{"formula": "Al₂GeS", "sg": "I-42d, No. 122", "case": "at 300 K", "xc": "r²SCAN", "50% thermal conductivity accumulation frequency at 100 nm grain size [cm-1]": 80, "90% thermal conductivity accumulation frequency at 100 nm grain size [cm-1]": 187}
{"formula": "LaRhAg", "sg": "Pmma, No. 51", "xc": "r²SCAN", "dNN(Rh–Rh) [angstrom]": 2.65, "dNN(Ag–Ag) [angstrom]": 2.70, "minimum La–Rh interatomic distance [angstrom]": 3.00}
{"formula": "Pd5AuSn3", "sg": "P63/mcm", "case": "at 5 GPa", "xc": "SG4", "DOS near EF (about ±0.4 eV) [states/eV per atom]": 0.333}
{"formula": "Ti₃TaRu₄", "sg": "I4/mmm, No. 139", "xc": "r²SCAN", "Ti 3d partial density of states at the Fermi level per eV per Ti atom": 0.39, "Ta 5d partial density of states at the Fermi level per eV per Ta atom": 0.32, "Ru 4d partial density of states at the Fermi level per eV per Ru atom": 0.16}
{"formula": "SiSTe", "sg": "P21/c", "xc": "HSE06+D3(BJ)", "electron band mass [mₑ]": 0.49}
{"formula": "Ta₂FeCo", "sg": "Amm2, No. 38", "xc": "r²SCAN", "average Bader volume per Ta atom [Å³]": 14.0, "average Bader volume per Fe atom [Å³]": 14.2, "average Bader volume per Co atom [Å³]": 14.3}
{"formula": "Rb₂PbGe₂S₆", "sg": "C2/c, No. 15", "xc": "r2SCAN+rVV10", "VBM-referenced center of mass of the occupied Ge 4s partial DOS [eV]": -9.84, "electron occupation of the 4p subshell per germanium atom": 2.2, "electron occupation of the 3p subshell per sulfur atom": 4.7, "VBM-referenced center of mass of the occupied S 3p partial DOS [eV]": -1.94}
{"formula": "YHfGe", "sg": "I4/mmm, No. 139", "xc": "r²SCAN", "atomic volume [A^3/atom]": 22.8}